## Ba6SnGe2 in Immm, no. 71
r2SCAN results
CBM effective mass: 1.00 m₀

## MgGeI4 in C2/m
r2SCAN+rVV10 results
CBM effective mass: 0.42 m₀

## SrYCuTe2S in Cmcm
r2SCAN+rVV10 results
CBM effective mass: 0.47 m₀

## inverse weberite MnGaF5·2H2O
r2SCAN+U results
CBM effective mass: 0.54 m₀

## Bi2ScO4F in C2/m
BEEF-vdW results
CBM effective mass: 0.44 m₀

## Ag2Al2Se3Te in C2, no. 5
AK13 results
CBM effective mass: 0.25 m₀

## Sc3C2Br in P6_3/mmc, no. 194
r2SCAN results
CBM effective mass: 0.59 m₀

## Hg2Zn5S5Se2 in R3m, no. 160
PBEsol results
CBM effective mass: 0.09 m₀

## AlGeP in P3m1, no. 156
r2SCAN results
CBM effective mass: 0.38 m₀

## AgCu2ThCl8 in P-1, no. 2
r2SCAN+rVV10 results
CBM effective mass: 15.00 m₀

## PbFeO4 in P2/c, no. 13
r2SCAN+U results
CBM effective mass: 1.70 m₀

## C7H5BrN2S in P-1
r2SCAN+rVV10 results
CBM effective mass: 5.80 m₀

## MnPt3O8 in R-3m, no. 166
r2SCAN+rVV10 results
CBM effective mass: 2.70 m₀

## C18H10N2S2 in Pmn2_1, no. 31
r2SCAN+rVV10 results
CBM effective mass: 8.30 m₀

## Cd2Mn2SSe3 in P1, -1.2% uniaxial strain along [001]
PBEsol results
CBM effective mass: 0.21 m₀

## K3Tb2BiTe6 in C2/m, no. 12
r2SCAN+rVV10 results
CBM effective mass: 0.98 m₀

## MgSnO3 in Pnma, no. 62
r2SCAN results
CBM effective mass: 0.32 m₀

## zircon-type LaPO4
r2SCAN results
CBM effective mass: 9.80 m₀

## BaPbGeO4 in P212121
r2SCAN results
CBM effective mass: 1.80 m₀

## In5GaP4As2 in P1
PBEsol results
CBM effective mass: 0.03 m₀

## LuFClI in R3m, no. 160
SG4 results
CBM effective mass: 0.68 m₀

## LiSbO2 in P4/nmm, no. 129
r2SCAN+D3(BJ) results
CBM effective mass: 0.29 m₀

## MgZn2SSe2 in Immm, no. 71
mTASK results
CBM effective mass: 0.29 m₀

## C10H9N3 in P-1, no. 2
r2SCAN+rVV10 results
CBM effective mass: 5.10 m₀